Calculated properties

Formula; Space group; Theory; Remark; Copper interstitial migration energy along the most favorable pathway (HSE06) [eV]
Sr3Ga2O6; I4/mmm; HSE06 (on a learned potential's structures, which DFT didn't relax again where its forces were small, with any size correction from that potential's own relaxations, and in HSE06's lattice); -; 0.36
barium scandium aluminum oxide Ba₇Sc₆Al₂O₁₉; P6₃/mmc; a search for hops corrected in HSE06 (with a learned potential, which alone relaxed some or all structures); here with no correction for the supercell's size; 1.84